{"compound": "NaCrF4", "space_group": "P21/c", "method": "r2SCAN", "cell volume V (12 atoms) [Å³]": 148.9}
{"compound": "weberite-type La3TaO7", "space_group": "Cmcm", "method": "r2SCAN", "cell volume V [Å³]": 659.4, "number of formula units Z": 4}
{"compound": "H2 O1 Sn2", "space_group": "C2/m, No. 12", "method": "vdW-DF", "cell volume V [Å³]": 413.5, "number of atoms in the cell": 20, "volume per atom [Å³]": 20.67}
{"compound": "F1 H2 K2 Rb1", "space_group": "I4/mmm, No. 139", "method": "r2SCAN", "cell volume V (12 atoms) [Å³]": 268.2, "volume per atom [Å³]": 22.35}
{"compound": "Ge1 Si1 Sn2", "space_group": "P3m1, No. 156", "method": "GFN1-xTB (tight binding)", "cell volume V [Å³]": 223.8, "number of atoms in the cell": 8, "volume per atom [Å³]": 27.98}
{"compound": "HfZrTiN3", "space_group": "C2", "method": "HSE06", "cell volume V [Å³]": 132.1, "number of formula units Z": 2}
{"compound": "C4H2CdN2O2", "space_group": "C2/c, No. 15", "method": "r2SCAN+rVV10", "cell volume V (88 atoms) [Å³]": 908.2}
{"compound": "Hg5 Pb1 S2 Te4", "space_group": "P3m1, No. 156", "method": "PET-OMat-S (machine-learned potential)", "cell volume V [Å³]": 420.1, "number of formula units Z": 1}
{"compound": "Co1 Si1", "space_group": "F-43m, No. 216", "method": "PBE", "cell volume V (Z = 4) [Å³]": 131.6}
{"compound": "Al1 In1 Sc2", "space_group": "P4/mmm, No. 123", "method": "HSE06", "cell volume V [Å³]": 83.45, "number of atoms in the cell": 4, "volume per atom [Å³]": 20.86}
{"compound": "Al1 B4 N5", "space_group": "R3m, No. 160", "method": "PET-OMAD-S (machine-learned potential)", "cell volume V (hexagonal axes) [Å³]": 202.5, "number of formula units Z": 3}
{"compound": "Cl1 Sc1", "space_group": "R-3m, No. 166", "method": "r2SCAN", "cell volume V (hexagonal axes) [Å³]": 286.1, "number of atoms in the cell": 12}